Calculated properties

When rhombohedral SrCuF6 (space group #166) is calculated with DFT-r2SCAN, the ε″ (interband, 3 eV) is 2.8 and the ε″ (interband, 5 eV) is 1.8. We ran DFT-r2SCAN on tetragonal BaCa2Mg (space group #139) and found that its ε″ (interband, 3 eV) is 4.6 and its ε″ (interband, 5 eV) is 3.0.